Computed values

rhombohedral Rh₃CrNa₄S₈ [R3̄m, #166] was studied in r2SCAN meta-GGA, where its net spin moment equals 0.00 Bohr magnetons per atom.

Within r²SCAN+rVV10, rhombohedral Ga₂CaAs₂ [R3̄m, #166] is found to have a net spin moment of 0.00 Bohr magnetons per atom.

CoTeO [P4/nmm] was studied in GGA-PBEsol (remark: doubtful: the run may have ended in a false, metastable or unconverged electronic or spin state), where its net spin moment equals 0.66 Bohr magnetons per atom.

Within r2SCAN meta-GGA, trigonal Cu₅CoRu₂ [P3m1, #156] is found to have a net spin moment of 0.38 Bohr magnetons per atom.

Within r²SCAN+U, monoclinic UNaRb₂Cl₈ [P2/m, #10] is found to have a net spin moment of 0.08 Bohr magnetons per atom.

Within r2SCAN meta-GGA, hexagonal Ti₄Y₂Ba₆O₁₇ [P6₃/mmc, #194] is found to have a net spin moment of 0.00 Bohr magnetons per atom.

Within r2SCAN meta-GGA, Sr7CaIr2O12 [R32] is found to have a net spin moment of 0.09 Bohr magnetons per atom.

Within r2SCAN meta-GGA, hexagonal InY₃ [P6₃/mmc, #194] is found to have a net spin moment of 0.45 Bohr magnetons per atom.

Within r2SCAN meta-GGA, CaTi2O4 [Cmcm] is found to have a net spin moment of 0.00 Bohr magnetons per atom.

monoclinic RuBiTe [P2₁/c, #14] was studied in rev-vdW-DF2, where its net spin moment equals 0.00 Bohr magnetons per atom.

The (110) facet of tetragonal Al₂CuCo₂ [I4/mmm, #139] (8.0 Å film) was studied in rMS-RPBEl, where its net spin moment equals 0.54 Bohr magnetons per atom.

Within HSE06 hybrid DFT, BaRu2O6 [P-31m] is found to have a net spin moment of 0.00 Bohr magnetons per atom.

monoclinic PuTl₃Cl₆ [P2₁/c, #14] was studied in r²SCAN+U, where its net spin moment equals 0.50 Bohr magnetons per atom.

Within r2SCAN meta-GGA, Zr6ZnBi2 [P-62m] is found to have a net spin moment of 0.00 Bohr magnetons per atom.

Within vdW-DF-cx, the (112̄0) facet of trigonal Al₃Cu₂Co [P3m1, #156] (6.8 Å film) is found to have a net spin moment of 0.14 Bohr magnetons per atom.

orthorhombic CrGaAg₂F₈ [Cmmm, #65] was studied in r²SCAN+U, where its net spin moment equals 0.25 Bohr magnetons per atom.

Within GGA-PBEsol, tetragonal CuCo₂Ti₃ [P4/mmm, #123] is found to have a net spin moment of 0.00 Bohr magnetons per atom.

Within r2SCAN meta-GGA, trigonal Ga₂PTe [P3̄m1, #164] is found to have a net spin moment of 0.00 Bohr magnetons per atom.

Within r²SCAN+rVV10, trigonal BeSeO₄ [P3₁21, #152] is found to have a net spin moment of 0.00 Bohr magnetons per atom.

monoclinic MoCr₂F₈ [C2/m, #12] was studied in r²SCAN+U, where its net spin moment equals 0.36 Bohr magnetons per atom.

monoclinic TaMnMg₂N₄ [P2/m, #10] was studied in r2SCAN meta-GGA, where its net spin moment equals 0.48 Bohr magnetons per atom.

Within GGA-PBEsol, orthorhombic V₅P₆ [Cmmm, #65] is found to have a net spin moment of 0.08 Bohr magnetons per atom.

monoclinic OsBaO₄Br [C2/m, #12] was studied in r²SCAN+rVV10, where its net spin moment equals 0.00 Bohr magnetons per atom.

orthorhombic Al₄IrFeY₂ [Amm2, #38] was studied in r2SCAN meta-GGA, where its net spin moment equals 0.00 Bohr magnetons per atom.